Simulation summary

Formula; Space group; Functional; Result
monoclinic Pd14IrGe5Te6; Cm, no. 8; r²SCAN; "unit-cell volume (52 atoms) 1009 Å³; volume per atom 19.40 Å³"
cubic nickel(II) sulfide; F-43m, no. 216; GGA-PBE; unit-cell volume (Z = 4) 128.6 Å³
orthorhombic AuRb2Br3Cl; Amm2, no. 38; r²SCAN+rVV10; "unit-cell volume 486.7 Å³; number of formula units Z 2"
orthorhombic Ag5SbS4; Cmc21, no. 36; GGA-PBEsol; "unit-cell volume 800.3 Å³; number of formula units Z 4; volume per atom 20.01 Å³"